Computed values

[r2SCAN] LaAuAl4 (space group Cmcm, orthorhombic): V_zz at the La nucleus = 7.40 ×10²¹ V/m², asymmetry parameter η of the La EFG tensor = 0.47, La quadrupolar coupling magnitude = 36.8 MHz, La NQR frequency ν_NQR (highest line) = 7.72 MHz
[r2SCAN+rVV10] C5H12ClNO2 (space group P2_1, monoclinic): V_zz at the N nucleus = 2.01 ×10²¹ V/m², asymmetry parameter η of the N EFG tensor = 0.08, N quadrupolar coupling magnitude = 0.994 MHz, N NQR frequency ν_NQR (highest line) = 0.765 MHz, V_zz at the Cl nucleus = 4.06 ×10²¹ V/m², asymmetry parameter η of the Cl EFG tensor = 0.62
[r2SCAN] Sc2GaBi (space group Cmcm, orthorhombic): V_zz at the Ga nucleus = -3.92 ×10²¹ V/m², asymmetry parameter η of the Ga EFG tensor = 0.91, Ga quadrupolar coupling magnitude = 16.2 MHz, Ga NQR frequency ν_NQR (highest line) = 9.16 MHz, V_zz at the Bi nucleus = 2.21 ×10²¹ V/m², asymmetry parameter η of the Bi EFG tensor = 0.16
[r2SCAN+U] Fe3TiV2(PO4)6 (space group P1): V_zz at the Ti nucleus = 0.71 ×10²¹ V/m², asymmetry parameter η of the Ti EFG tensor = 0.65, Ti quadrupolar coupling magnitude = 4.21 MHz, Ti NQR frequency ν_NQR (highest line) = 0.862 MHz
[r2SCAN+rVV10] C13H17BrClNO2 (space group P2_1, monoclinic): V_zz at the N nucleus = -8.11 ×10²¹ V/m², asymmetry parameter η of the N EFG tensor = 0.07, N quadrupolar coupling magnitude = 4.01 MHz, N NQR frequency ν_NQR (highest line) = 3.08 MHz, V_zz at the Br nucleus = 69.5 ×10²¹ V/m², asymmetry parameter η of the Br EFG tensor = 0.02
[r2SCAN+rVV10] Y3BiAs (space group Pnma, orthorhombic): V_zz at the Bi nucleus = -20.5 ×10²¹ V/m², asymmetry parameter η of the Bi EFG tensor = 0.40, Bi quadrupolar coupling magnitude = 209 MHz, Bi NQR frequency ν_NQR (highest line) = 34.4 MHz, V_zz at the As nucleus = 6.88 ×10²¹ V/m², asymmetry parameter η of the As EFG tensor = 0.16
[r2SCAN] ScNiRu (space group Imma, orthorhombic): V_zz at the Sc nucleus = -1.07 ×10²¹ V/m², asymmetry parameter η of the Sc EFG tensor = 0.05, Sc quadrupolar coupling magnitude = 5.71 MHz, Sc NQR frequency ν_NQR (highest line) = 1.22 MHz, V_zz at the Ni nucleus = -2.71 ×10²¹ V/m², asymmetry parameter η of the Ni EFG tensor = 0.04
[r2SCAN+rVV10] AcIBrF (space group R3m, rhombohedral): V_zz at the Br nucleus = 1.45 ×10²¹ V/m², asymmetry parameter η of the Br EFG tensor = 0.00, Br quadrupolar coupling magnitude = 10.8 MHz, Br NQR frequency ν_NQR (highest line) = 5.42 MHz, V_zz at the F nucleus = -4.30 ×10²¹ V/m², asymmetry parameter η of the F EFG tensor = 0.00
[r2SCAN] CaPt2Si (space group P6_222, hexagonal): V_zz at the Ca nucleus = 2.83 ×10²¹ V/m², asymmetry parameter η of the Ca EFG tensor = 0.53, Ca quadrupolar coupling magnitude = 2.79 MHz, Ca NQR frequency ν_NQR (highest line) = 0.581 MHz, V_zz at the Si nucleus = -4.78 ×10²¹ V/m², asymmetry parameter η of the Si EFG tensor = 0.59
[r2SCAN+rVV10] La4N2Se3 (space group C2/m, monoclinic): V_zz at the N nucleus = -1.50 ×10²¹ V/m², asymmetry parameter η of the N EFG tensor = 0.42, N quadrupolar coupling magnitude = 0.742 MHz, N NQR frequency ν_NQR (highest line) = 0.634 MHz
[r2SCAN] SrCa2Cu9 (space group R-3m, rhombohedral): V_zz at the Sr nucleus = 6.96 ×10²¹ V/m², asymmetry parameter η of the Sr EFG tensor = 0.00, Sr quadrupolar coupling magnitude = 51.3 MHz, Sr NQR frequency ν_NQR (highest line) = 8.55 MHz
[r2SCAN] MgCd2TeO6 (space group P2_1/c, monoclinic): V_zz at the Te nucleus = 1.20 ×10²¹ V/m², asymmetry parameter η of the Te EFG tensor = 0.35